Computed values

platinum(II) sulfide in P42/m, tetragonal, Cl_S center by DD-RSH-CAM → (+/0) donor level above the valence band 1.14 eV, (+/0) donor level below the conduction band 0.04 eV
AuInP2 in C2/m by r²SCAN → electric field gradient Vzz at In 4.06 ×10²¹ V/m², In-site field-gradient asymmetry parameter 0.37, modulus of the indium nuclear quadrupole coupling e²Qq/h 75.9 MHz, position of the highest-frequency peak in the indium NQR spectrum 12.5 MHz, electric field gradient Vzz at P -4.91 ×10²¹ V/m², P-site field-gradient asymmetry parameter 0.86
Ba1 P3 Pt2 in P21/c, monoclinic, V_P center, atomic position 4e: 0.07, 0.12, 0.57 by r²SCAN with HSE06 band edges (remark: further charges may be stable) → (3+/+) transition level above the valence band 0.21 eV, (3+/+) transition level below the conduction band 0.26 eV
At1 Ba2 Cs1 O6 in R-3, rhombohedral, using the RbBa2O6At cell parameters by GGA-PBEsol → static k value 13.0